DFT-r2SCAN predicts that ordered La₄YSbSe₀.₅S₁.₅ (C2/m, monoclinic) has a volume of the conventional unit cell of 976.4 Å³, a number of atoms in the cell of 32 and a volume per atom of 30.51 Å³. MACE-MPA-0 (machine-learned potential) predicts that AgCu (P2₁/m, monoclinic) has a volume of the conventional unit cell (8 atoms) of 121.0 Å³. DFT-r2SCAN predicts that LaLiO₂ (P6₃/mmc, hexagonal) has a volume of the conventional unit cell (Z = 2) of 142.9 Å³. DFT (LDA) predicts that MgHgZn2S4 (P3m1) has a volume of the conventional unit cell of 168.2 Å³, a number of formula units Z of 1 and a volume per atom of 21.02 Å³. DFT-r2SCAN gives Au₃PSSe₃ (Cm, monoclinic) a volume of the conventional unit cell (16 atoms) of 381.2 Å³. DFT-r2SCAN gives BaCdB2O5 (C2) a volume of the conventional unit cell (Z = 2) of 248.9 Å³. DFT-PBEsol gives KAgCl2 (P4/mmm) a volume of the conventional unit cell (Z = 1) of 98.01 Å³. DFT-r2SCAN gives TiCuGaSi (P4/nmm, tetragonal) a volume of the conventional unit cell (8 atoms) of 113.3 Å³. DFT-PBEsol predicts that Na (Im-3m) has a volume of the conventional unit cell (2 atoms) of 71.67 Å³ and a volume per atom of 35.83 Å³. DFT-PBEsol gives SrZn₂GaGe (Imm2, orthorhombic) a volume of the conventional unit cell of 196.1 Å³, a number of atoms in the cell of 10 and a volume per atom of 19.61 Å³. DFT-r2SCAN gives BaCu₃PSe₅ (P1, triclinic) a volume of the conventional unit cell of 1928 Å³, a number of atoms in the cell of 80 and a volume per atom of 24.10 Å³. RPBE gives RuPt₂Ni₂Si₄ (P3m1, trigonal) a volume of the conventional unit cell (9 atoms) of 137.1 Å³ and a volume per atom of 15.24 Å³. r²SCAN0 predicts that zinc blende GeSi (F4̄3m, cubic) has a volume of the conventional unit cell of 168.2 Å³ and a number of formula units Z of 4. MACE-MPA-0 (machine-learned potential) gives NiAgAl₂ (R3̄m, rhombohedral) a volume of the conventional unit cell (hexagonal axes, 12 atoms) of 175.6 Å³. PBE+U gives Cd2V3O8 (C2/m) a volume of the conventional unit cell of 321.9 Å³ and a number of formula units Z of 2. DFT-r2SCAN gives Sr2Pb2CoO7 (P-421m) a volume of the conventional unit cell (24 atoms) of 414.0 Å³.